{"compound": "ScAg3Au12", "space_group": "P4/mmm", "method": "r2SCAN", "CIELAB lightness": 85, "redness (a*)": 9, "b* value": 19, "CIELAB chroma C*": 21}
{"compound": "cubic manganese (Mn)", "space_group": "I4̄3m", "method": "r2SCAN", "CIELAB lightness": 76, "redness (a*)": 1, "b* value": 4, "CIELAB chroma C*": 4}
{"compound": "monoclinic Ca₂MgRh₂Sn₃", "space_group": "Cm", "method": "r2SCAN", "CIELAB lightness": 74, "redness (a*)": 0.00, "b* value": 3, "CIELAB chroma C*": 3}
{"compound": "tetragonal Ni₂AuAl₃", "space_group": "P4/mmm", "method": "r2SCAN", "CIELAB lightness": 79, "redness (a*)": 2, "b* value": -4, "CIELAB chroma C*": 5}
{"compound": "cubic Hf₄Ir₇Ga₆", "space_group": "Im3̄m", "method": "r2SCAN", "CIELAB lightness": 79, "redness (a*)": 1, "b* value": -3, "CIELAB chroma C*": 3}
{"compound": "tetragonal Ca₂Pt₄Al₃Sn", "space_group": "P4̄m2", "method": "r2SCAN", "CIELAB lightness": 82, "redness (a*)": 2, "b* value": 1, "CIELAB chroma C*": 2}
{"compound": "hexagonal Pt₂GaSi₂", "space_group": "P6₃/mmc", "method": "r2SCAN", "CIELAB lightness": 71, "redness (a*)": 5, "b* value": -1, "CIELAB chroma C*": 5}
{"compound": "tetragonal Sc₂AgGa₉", "space_group": "P4/mmm", "method": "r2SCAN", "CIELAB lightness": 90, "redness (a*)": 0.00, "b* value": 1, "CIELAB chroma C*": 1}
{"compound": "HfZr2N3", "space_group": "Immm", "method": "r2SCAN", "CIELAB lightness": 97, "redness (a*)": -2, "b* value": 7, "CIELAB chroma C*": 8}
{"compound": "AgPd2Te6", "space_group": "C2/m", "method": "r2SCAN+rVV10", "CIELAB lightness": 79, "redness (a*)": 0.00, "b* value": 0.00, "CIELAB chroma C*": 0.00}
{"compound": "tetragonal Ca₂Ni₃AlSi₄", "space_group": "P4̄m2", "method": "r2SCAN", "CIELAB lightness": 72, "redness (a*)": 5, "b* value": 7, "CIELAB chroma C*": 9}
{"compound": "monoclinic Sc₆GaSe₃S₂", "space_group": "C2/m", "method": "r2SCAN", "CIELAB lightness": 69, "redness (a*)": 0.00, "b* value": 13, "CIELAB chroma C*": 13}
{"compound": "BaZn4Ge3", "space_group": "P4/mmm", "method": "r2SCAN", "CIELAB lightness": 78, "redness (a*)": 0.00, "b* value": -2, "CIELAB chroma C*": 2}
{"compound": "Sn2P", "space_group": "Cmcm", "method": "r2SCAN", "CIELAB lightness": 89, "redness (a*)": 0.00, "b* value": -1, "CIELAB chroma C*": 1}
{"compound": "hexagonal La₂Pd₂SnP", "space_group": "P6̄m2", "method": "r2SCAN", "CIELAB lightness": 71, "redness (a*)": 0.00, "b* value": 3, "CIELAB chroma C*": 3}
{"compound": "rhombohedral Ba₂Pd₆ZnIn", "space_group": "R3̄", "method": "r2SCAN", "CIELAB lightness": 75, "redness (a*)": 1, "b* value": 0.00, "CIELAB chroma C*": 1}
{"compound": "monoclinic La₃RhIr", "space_group": "C2/m", "method": "r2SCAN", "CIELAB lightness": 73, "redness (a*)": 1, "b* value": -2, "CIELAB chroma C*": 3}
{"compound": "tetragonal Y₂Pd", "space_group": "I4/mmm", "method": "r2SCAN", "CIELAB lightness": 77, "redness (a*)": 2, "b* value": 6, "CIELAB chroma C*": 6}
{"compound": "Sc2Mg5In", "space_group": "Amm2", "method": "r2SCAN", "CIELAB lightness": 81, "redness (a*)": 1, "b* value": 5, "CIELAB chroma C*": 6}
{"compound": "hexagonal MnRuAs", "space_group": "P6̄2m", "method": "r2SCAN", "CIELAB lightness": 76, "redness (a*)": 1, "b* value": -4, "CIELAB chroma C*": 4}
{"compound": "monoclinic La₈CoIr₂", "space_group": "C2/m", "method": "r2SCAN", "CIELAB lightness": 81, "redness (a*)": 0.00, "b* value": 8, "CIELAB chroma C*": 8}
{"compound": "Nb6WRh", "space_group": "Pm-3", "method": "r2SCAN", "CIELAB lightness": 85, "redness (a*)": 0.00, "b* value": 3, "CIELAB chroma C*": 3}
{"compound": "cubic TiVWCr", "space_group": "F4̄3m", "method": "r2SCAN", "CIELAB lightness": 79, "redness (a*)": -2, "b* value": -1, "CIELAB chroma C*": 2}
{"compound": "L21 LaCu₂In", "method": "r2SCAN", "CIELAB lightness": 82, "redness (a*)": 1, "b* value": 15, "CIELAB chroma C*": 15}
{"compound": "cubic SrRh₄Bi₁₂", "space_group": "Im3̄", "method": "r2SCAN+rVV10", "CIELAB lightness": 82, "redness (a*)": -1, "b* value": 2, "CIELAB chroma C*": 2}
{"compound": "monoclinic Ba₂Au₂Sn", "space_group": "C2/c", "method": "r2SCAN", "CIELAB lightness": 77, "redness (a*)": 2, "b* value": 7, "CIELAB chroma C*": 7}
{"compound": "CuAlSe2", "space_group": "R3m", "method": "r2SCAN", "CIELAB lightness": 58, "redness (a*)": 2, "b* value": -1, "CIELAB chroma C*": 2}
{"compound": "trigonal titanium monofluoride (TiF)", "space_group": "P3m1", "method": "r2SCAN+U+rVV10", "CIELAB lightness": 63, "redness (a*)": 12, "b* value": -2, "CIELAB chroma C*": 12}
{"compound": "Ti2CoRh", "space_group": "P4/mmm", "method": "r2SCAN", "CIELAB lightness": 73, "redness (a*)": 3, "b* value": -6, "CIELAB chroma C*": 6}
{"compound": "tetragonal PdAu₂Zn₃", "space_group": "P4/mmm", "method": "r2SCAN", "CIELAB lightness": 89, "redness (a*)": 7, "b* value": 24, "CIELAB chroma C*": 25}
{"compound": "tetragonal SrPdZnGe₂", "space_group": "I4̄m2", "method": "r2SCAN", "CIELAB lightness": 70, "redness (a*)": 1, "b* value": -9, "CIELAB chroma C*": 10}
{"compound": "cubic Dy₄PdGa₁₂", "space_group": "Im3̄m", "method": "r2SCAN", "CIELAB lightness": 83, "redness (a*)": 0.00, "b* value": -2, "CIELAB chroma C*": 2}